Cu-Zn compound Cu₅Zn₆ (Immm) / r²SCAN / mean atomic volume: 13.0 A^3/atom
rutile (O₂Ti), hydrogen replacing oxygen / r2SCAN with HSE06 band edges (remark: further charges may be stable) / no. of unpaired electrons for defect charge +1: 0.00 / no. of unpaired electrons for defect charge 0: 1
Pd3Pt3B2 (Cmcm) / r²SCAN / mean Pd Bader volume: 14.6 Å3 / mean Pt Bader volume: 17.0 Å3 / mean B Bader volume: 6.0 Å3
calcium titanium nitride Ca₄TiN₄ (P-1), at a temperature of 300 K / r²SCAN / wavenumber below which modes carry 50% of the heat in a polycrystal with 100 nm grains: 93 cm-1 / wavenumber below which modes carry 90% of the heat in a polycrystal with 100 nm grains: 260 cm-1
CaMn3O(PO4)3 (P21/m), at 600 K / r2SCAN+U / median v_g (heat carriers, lowest-κ direction): 2.3 km s⁻¹ / median phonon scattering time for heat-carrying modes in the direction of poorest heat conduction: 1.6 ps
CsO₈S₂Tc (P-3) / r2SCAN shifted to the HSE06 gap / computed absorption onset energy minus bandgap: 0.04 eV / optical absorption edge at 10 μm⁻¹ (direct transitions only): 4.59 eV / α_direct at λ = 589 nm: 0.00 per μm / theoretical maximum power conversion efficiency of a 0.5 μm thick solar cell from direct absorption: 9.1 %
Hf-Co-Ga compound HfCoGa (P-62m) / r²SCAN (remark: the magnetic order is undecided) / largest site-resolved magnetic moment: 0.90 μ_B / spontaneous magnetization: 0.07 T / spin polarization ratio at the Fermi energy (absolute value): 0.00 % / energy advantage of parallel spin alignment over the best alternative arrangement: -19 meV per magnetic atom
potassium silver antimonide K₂AgSb (Cmcm), barium replacing potassium, Δμ at the growth limit of lowest defect ΔH_f / r2SCAN+rVV10 with HSE06 band edges / formation energy for E_F in the middle of the band gap: 0.38 eV
LaCuOTe (P4/nmm) / GW (G0W0@r2SCAN) / computed band-gap energy: 2.43 eV [lab value: band gap = 2.3 eV (ZrCuSiAs type)]
Mg₃Se₅TeZn₃ (C2/m) / LDA / electronic DOS in a window of about ±0.4 eV centered on the Fermi energy: 0.224 states/eV per atom
orthorhombic LaO₃Ti / r2SCAN+U / single-axis rms displacement u_rms (La, 298 K): 0.076 angstrom / single-axis rms displacement u_rms (Ti, 298 K): 0.062 angstrom / single-axis rms displacement u_rms (O, 298 K): 0.085 angstrom
Sc-Mg-Zn compound Sc₂MgZn₃ (P-3m1) / r²SCAN / unscreened Drude plasma frequency ħω_p: 4.77 eV / unscreened plasma energy (minimum over polarisation directions): 4.61 eV / lowest-energy plasmon: 13.59 eV / solar absorptance α_s (opaque): 43 % / VLT (10 nm film): 31 % / spectral extent of optical hyperbolicity: 0.00 eV
ScCo2Zn (Cmcm) / BEEF-vdW / total magnetic moment per atom: 0.08 μB per atom
a-GeSiTe (atomic ratio Ge:Si:Te = 10:28:62) / r2SCAN+rVV10 (remark: a learned potential made the glass) / volumetric mass density: 4.491 g/cc / modulus of elasticity in tension: 19.267 GPa / average number of nearest neighbors per atom: 2.750 / average distance between bonded atoms: 2.552 angstrom / formation energy: 0.027 eV per atom
gallium telluride Ga₂Te₅ (Cmc2₁), valence-band holes / r2SCAN + SOC (remark: The undoped crystal's own electrons and holes change the coefficient by 10 μV/K or more up to 10¹⁹ per cm³ at 900 K, and the second set's often at heavier doping and lower temperature too. Those values hang on the gap, and on giving electrons and holes the same relaxation time. r2SCAN usually makes a gap too narrow) / maximum PF/τ at room temperature: 22 ×10¹⁰ W/(m K² s) / maximum PF/τ at 600 K: 36 ×10¹⁰ W/(m K² s) / maximum PF/τ at 900 K: 44 ×10¹⁰ W/(m K² s)
NiGeSe (P21/c) / r²SCAN / ħω_p: 1.56 eV / √⟨v_F²⟩: 3.50 ×10⁵ m/s / resistivity–mean free path product (ρλ): 76.3 ×10⁻¹⁶ Ω m² / lowest Drude plasma frequency: 1.47 eV / maximum plasma frequency: 1.63 eV / resistivity–mean free path product along the best axis: 73.1 ×10⁻¹⁶ Ω m²
Cs3La3CeS8 (R-3m) / r2SCAN+rVV10 / energy above the convex hull: 29 meV/atom / E_coh: 5.08 eV per atom / ρ_calc: 3.97 g/cc
Pd-Li compound Pd₅Li (Cmmm) / r²SCAN / ρ_calc: 10.32 g/cc / mean nearest-neighbour distance: 2.712 angstrom / cell parameter a: 3.847 angstrom / b lattice parameter: 11.70 angstrom / lattice constant c: 3.852 angstrom / avg. NN distance at the Li site (12 neighbors): 2.719 angstrom
barium iridium oxide Ba₂IrO₅ (Pnma), (101) surface plane, terminated by 2 O over Ba / r²SCAN / filled surface-state position with respect to the VB maximum: 0.44 eV / offset of the empty surface band minimum below the bulk CBM: 0.17 eV / mean of the two principal surface stresses (tension positive): 0.2 N/m
Ag₂HgO₄Si (Fmm2), valence-band holes / r2SCAN + SOC (remark: The undoped crystal's own electrons and holes change the coefficient by 10 μV/K or more up to 10²⁰ per cm³ at 300 K, up to 10²¹ at 600 K and up to 10²¹ at 900 K, and the second set's often at heavier doping and lower temperature too. Those values, of which some even have their sign reversed, hang on the gap, and on giving electrons and holes the same relaxation time. r2SCAN usually makes a gap too narrow. HSE06 gives these bands a gap of 1.09 eV) / Seebeck coefficient at 900 K and a carrier concentration of 1e+18 cm⁻³: -90 μV K⁻¹ / Seebeck coefficient at 900 K and a carrier concentration of 1e+19 cm⁻³: -88 μV K⁻¹ / Seebeck coefficient at 900 K and a carrier concentration of 1e+20 cm⁻³: -62 μV K⁻¹ / Seebeck coefficient at 900 K and a carrier concentration of 1e+21 cm⁻³: 137 μV K⁻¹
strontium indium titanium oxide Sr₃InTi₂O₉ (P-3m1) / r²SCAN / optical reflectivity R at 450 nm: 13 % / optical reflectivity R at 550 nm: 11 % / optical reflectivity R at 633 nm: 9 % / optical reflectivity R at 650 nm: 9 %
Hf-Ti-Mn compound HfTi₃Mn₂ (P4/mmm) / r²SCAN / electronic density of states at the Fermi level N(E_F): 1.25 per eV per atom
W3MoO12 (I4mm), at 12 GPa / MS2 (remark: doubtful) / directional harmonic mean hole mass ⟨1/m_h*⟩⁻¹: 1.566 mₑ
Hf₂N₂Se (Immm) / HSE06 / computed band-gap energy: 2.94 eV